GaLi3P2 [Ibam] / r2SCAN shifted to the HSE06 gap / refractive index at long wavelengths 2.83 / electronic permittivity 8.01 / refractive index at 589 nm 3.17 / birefringence at long wavelengths 0.297 / birefringence at 589 nm 0.392 / onset of direct absorption at 1 per μm 2.37 eV
Hf0.375Zr0.625O2 [P21/c], random alloy / DFT (r2SCAN) / mean nearest neighbour distances (Zr–O) 2.16 Å / mean nearest neighbour distances (Hf–O) 2.15 Å
Ba2CrTe3 [Pnma] / r2SCAN+rVV10 / site moments (Cr) 3.65 μB
CaCl6ErIn [P-31c] / r2SCAN+rVV10 / mean electron effective mass 1.40 m_e
Fe2Zn3 [I4/mmm] / DFT (r2SCAN) / plasma frequency 6.28 eV / rms Fermi velocity 7.03 ×10⁵ m/s / resistivity times mean free path 10.5 ×10⁻¹⁶ Ω m² / lowest plasma frequency 6.24 eV / highest plasma frequency 6.36 eV / resistivity times mean free path along best axis 9.76 ×10⁻¹⁶ Ω m²
Ta4VW5 [P4/mmm] / DFT (r2SCAN) / volume 16.4 Å³/atom
Ir2La6SSe3 [C2/m] / r2SCAN+rVV10 / states at the Fermi level per eV per atom of its element (La 5d) 0.77 / states at the Fermi level per eV per atom of its element (La 4f) 0.089 / states at the Fermi level per eV per atom of its element (Ir 5d) 0.13 / states at the Fermi level per eV per atom of its element (Se 4p) 0.12 / states at the Fermi level per eV per atom of its element (S 3p) 0.039
CuNiV2 [P4/mmm], (1 1 0)-oriented surface, d_slab = 8.8 Å / DFT (PBEsol) / surface energy 2.66 J/m2